Simulation summary

r2SCAN run on Sn3Rh2Ti3 (#189) finished: wavelength (dip in reflectance) = 460 nm, reflectance (dip in reflectance) = 49 %
r2SCAN run on CaSc3Se4 (Cmmm) finished: wavelength (dip in reflectance) = 530 nm, reflectance (dip in reflectance) = 5 %
r2SCAN+rVV10 run on SnTe2 (tin ditelluride) (#164) finished: wavelength (dip in reflectance) = 450 nm, reflectance (dip in reflectance) = 32 %
r2SCAN+rVV10 run on Y2C (yttrium hypocarbide) (#164) finished: wavelength (dip in reflectance) = 400 nm, reflectance (dip in reflectance) = 27 %
r2SCAN run on PtCuSb4 (P21/c) finished: wavelength (dip in reflectance) = 510 nm, reflectance (dip in reflectance) = 58 %
r2SCAN run on AuPd9Zr2 (#123) finished: wavelength (dip in reflectance) = 390 nm, reflectance (dip in reflectance) = 53 %
r2SCAN+rVV10 run on ScIn2Se4 (R-3m) finished: wavelength (dip in reflectance) = 600 nm, reflectance (dip in reflectance) = 16 %
r2SCAN run on SrPd2Ge (Pnma) finished: wavelength (dip in reflectance) = 690 nm, reflectance (dip in reflectance) = 44 %
r2SCAN run on ScZrZn (I4mm) finished: wavelength (dip in reflectance) = 510 nm, reflectance (dip in reflectance) = 52 %
r2SCAN run on CaMg9Ni3 (C2/m) finished: wavelength (dip in reflectance) = 690 nm, reflectance (dip in reflectance) = 65 %
r2SCAN+rVV10 run on BiCaSr (#129) finished: wavelength (dip in reflectance) = 550 nm, reflectance (dip in reflectance) = 30 %
r2SCAN run on Fe2Ir (Cmcm) finished: wavelength (dip in reflectance) = 480 nm, reflectance (dip in reflectance) = 50 %